Calculated properties

According to r2SCAN meta-GGA, Ga₄Ir₄Sr₃ [I4̄3m] has a nearest neighbours (Ir–Ga) of 2.42 Å and a nearest neighbours (Sr–Ga) of 3.18 Å.
At the r2SCAN meta-GGA level, potassium tetrafluoropalladate(II) [C2/m] shows a nearest neighbours (Pd–F) of 1.97 Å and a nearest neighbours (K–F) of 2.67 Å.
According to r2SCAN meta-GGA, Pt₃Ni₅ [P4/mmm] has a nearest neighbours (Ni–Ni) of 2.44 Å and a nearest neighbours (Ni–Pt) of 2.62 Å.
According to r2SCAN meta-GGA, In₄Pd₄Ca₃ [Immm] has a nearest neighbours (Pd–In) of 2.68 Å and a nearest neighbours (Ca–Pd) of 3.11 Å.
At the r2SCAN meta-GGA level, Rh₂Mg₂Y [P4/mbm] shows a nearest neighbours (Mg–Rh) of 2.69 Å and a nearest neighbours (Y–Rh) of 2.82 Å.
At the r2SCAN meta-GGA level, Ni₃CoSc₂Si₄ [P4̄m2] shows a nearest neighbours (Ni–Si) of 2.23 Å, a nearest neighbours (Co–Si) of 2.27 Å and a nearest neighbours (Sc–Si) of 2.89 Å.
According to r2SCAN meta-GGA, NaAgGeF6 [P-31c] has a nearest neighbours (Ge–F) of 1.81 Å, a nearest neighbours (Na–F) of 2.29 Å and a nearest neighbours (Ag–F) of 2.47 Å.
According to r2SCAN+rVV10, PaRbCs₂Se₄ [P2/m] has a nearest neighbours (Pa–Se) of 2.68 Å, a nearest neighbours (Rb–Se) of 3.32 Å and a nearest neighbours (Cs–Se) of 3.46 Å.
According to r2SCAN meta-GGA, Ni₃Sc₄ [C2/m] has a nearest neighbours (Sc–Ni) of 2.49 Å.
According to r2SCAN+rVV10, Y₈Si₃AsTe₃ [R3̄m] has a nearest neighbours (Y–Si) of 2.85 Å, a nearest neighbours (Y–As) of 2.91 Å and a nearest neighbours (Y–Te) of 3.11 Å.
At the r2SCAN+rVV10 level, AgSb₂Se₄ [C2/m] shows a nearest neighbours (Ag–Se) of 2.73 Å and a nearest neighbours (Sb–Se) of 2.76 Å.
At the r2SCAN meta-GGA level, Rh₄Ti₃As₄ [Pm] shows a nearest neighbours (Rh–As) of 2.39 Å and a nearest neighbours (Ti–As) of 2.57 Å.
According to r2SCAN meta-GGA, PdMg₄Ba [Pmma] has a nearest neighbours (Mg–Pd) of 2.67 Å and a nearest neighbours (Ba–Pd) of 3.29 Å.
At the r2SCAN meta-GGA level, Pt₈Fe₂Ta [C2/m] shows a nearest neighbours (Fe–Pt) of 2.61 Å, a nearest neighbours (Pt–Pt) of 2.72 Å and a nearest neighbours (Ta–Pt) of 2.75 Å.
According to r2SCAN meta-GGA, Pu₃FeK₂O₁₂ [C2/m] has a nearest neighbours (Pu–O) of 1.88 Å, a nearest neighbours (Fe–O) of 1.90 Å and a nearest neighbours (K–O) of 2.83 Å.
According to r2SCAN+U, Mn₂P₅O₁₆ [P2/c] has a nearest neighbours (P–O) of 1.49 Å and a nearest neighbours (Mn–O) of 1.87 Å.